Simulation summary

1. KBiO2 (C2/c): DFT (r2SCAN) unit cell volume 305.7 Å³, number of formula units Z 4
2. Nb2Mo3 (C2/m): mBEEF unit cell volume 161.2 Å³, number of formula units Z 2, volume per atom 16.12 Å³
3. AlSbNP (P3m1): PBE+D3(BJ) unit cell volume 74.57 Å³, number of atoms in the cell 4, volume per atom 18.64 Å³
4. GeI3 (R-3): PBEsol+D3 unit cell volume (hexagonal axes, Z = 6) 928.6 Å³
5. Zr2Au2In (P4_2/mnm): DFT (PBEsol) unit cell volume (20 atoms) 396.7 Å³, volume per atom 19.83 Å³
6. Au2HgGeS3Se (Cm): DFT (r2SCAN) unit cell volume (Z = 2) 388.9 Å³
7. LaBiFe2O6 (R3): r2SCAN+rVV10 unit cell volume (hexagonal axes, 30 atoms) 362.7 Å³, volume per atom 12.09 Å³
8. Tl4MnSnF12 (R-3m): SevenNet-0 (machine-learned potential) unit cell volume (hexagonal axes, 54 atoms) 1025 Å³